First-principles data

Compound & Symmetry & Theory & Energy above hull [meV/atom] & Cohesive energy [eV/atom] & States at Fermi level [per eV per atom] & Unenhanced Sommerfeld coefficient [mJ/(mol K²)] & Density [g/cm³] & Formation energy with spin-orbit coupling [eV/atom] \\
\hline
Ni2Pt intermetallic & I4_1/amd & DFT (r2SCAN) & 5 & 5.09 & 1.20 & 8.49 & 14.04 & -0.092 \\